Simulation summary

monoclinic La2Os2Ge2C [C2/m] by r2SCAN => E_f -0.65 eV/atom